Formula & Symmetry & Method & Remark & Result \\
\hline
Ti2ZnN MAX phase & - & SOGGA & without LO-TO splitting & maximum zone-center phonon frequency (no LO-TO splitting) 641 cm^-1 \\
Na2ThSnTe4 & P2/m, no. 10 & r²SCAN+rVV10 & - & number of 5s electrons per tellurium atom in filled states 1.7; occupied Te 5s band center relative to the valence band maximum -10.70 eV; number of 5p electrons per tellurium atom in filled states 4.6; occupied Te 5p band center relative to the valence band maximum -2.19 eV \\